DFT (PBEsol) gives Pd3 Rh1 [Pmmn, #59] (remark: doubtful; another spin order may be lower) a net magnetic moment of 2.03 μB/formula unit.
DFT (PBEsol) gives Heusler ScNi2In a net magnetic moment of 0.00 μB/formula unit.
r2SCAN meta-GGA gives C1 Co2 I3 N4 Ti10 [P-4m2, #115] (remark: the magnetic order is undecided) a net magnetic moment of 2.01 μB/formula unit.
r2SCAN+SOC gives As1 Mn1 Se4 [P-1, #2] (remark: another spin order may be lower) a net magnetic moment of 2.43 μB/formula unit.
BEEF-vdW predicts that IrCo6Pt [P-6m2] has a net magnetic moment of 11.04 μB/formula unit.
DFT-LDA gives inverse Heusler Mn2CoAl [F-43m, #216] (remark: doubtful) a net magnetic moment of 2.00 μB/formula unit.
DFT (PBE) gives Se3 Sr2 Tl2 [R-3m, #166] a net magnetic moment of 0.00 μB/formula unit.
r2SCAN meta-GGA gives Cr2 O1 [C222, #21] a net magnetic moment of 0.00 μB/formula unit.
BLYP predicts that Ag1 Ge1 Yb1 [P-62m, #189] has a net magnetic moment of 0.00 μB/formula unit.
DFT (PBE) gives Zr2Si [I4/mcm] a net magnetic moment of 0.00 μB/formula unit.
r2SCAN meta-GGA gives Au3 Rb1 Sn2 [C2/c, #15] a net magnetic moment of 0.00 μB/formula unit.
r2SCAN meta-GGA predicts that Mo3 O14 P4 [P-1, #2] has a net magnetic moment of 0.00 μB/formula unit.
HSE06 hybrid DFT predicts that Al2 As4 Be1 Si1 [I-4, #82] has a net magnetic moment of 0.00 μB/formula unit.
DFT (PBE) gives calcium fluorosilicate (CaSiF6) [Fm-3m, #225] a net magnetic moment of 0.00 μB/formula unit.
DFT-LDA predicts that Fe7 Mn1 N2 [I4/mmm, #139] (remark: another spin order may be lower) has a net magnetic moment of 20.90 μB/formula unit.
r2SCAN meta-GGA predicts that Cu3 O12 Re4 [Im-3, #204] has a net magnetic moment of 0.00 μB/formula unit.
MS1 predicts that Cs2MoF5 [P4/mmm] has a net magnetic moment of 0.00 μB/formula unit.
r2SCAN meta-GGA gives Al2 Ge2 Y1 [P-3m1, #164] a net magnetic moment of 0.00 μB/formula unit.
vdW-DF3-opt2 predicts that Ca1 Mo1 O3 [Pbcm, #57] has a net magnetic moment of 0.00 μB/formula unit.
r2SCAN+rVV10 predicts that Bi1 Ca2 S4 Tl1 [Cmmm, #65] has a net magnetic moment of 0.00 μB/formula unit.
r2SCAN+rVV10 predicts that sillenite-type Bi12AlO20 has a net magnetic moment of 0.00 μB/formula unit.
r2SCAN+rVV10 gives Fe12As5 [R32] (remark: the magnetic order is undecided) a net magnetic moment of 28.62 μB/formula unit.
r2SCAN+rVV10 gives Cl6 Li2 Th1 [P312, #149] a net magnetic moment of 0.00 μB/formula unit.
r2SCAN meta-GGA predicts that Ca1 F4 La1 O4 P1 Zn1 [C2, #5] has a net magnetic moment of 0.00 μB/formula unit.